First-principles data

[r2SCAN meta-GGA] Mg2Pd2Bi in P4/mbm: EFG V_zz (Mg) = 1.56 ×10²¹ V/m², Mg quadrupolar asymmetry parameter η_Q = 0.52, Mg NQCC (absolute value) = 7.52 MHz, highest Mg NQR frequency = 2.15 MHz, EFG V_zz (Pd) = -1.81 ×10²¹ V/m², Pd quadrupolar asymmetry parameter η_Q = 0.30
[r2SCAN meta-GGA] Sc3Co8Sn in P3m1: EFG V_zz (Sn) = 0.77 ×10²¹ V/m², Sn quadrupolar asymmetry parameter η_Q = 0.66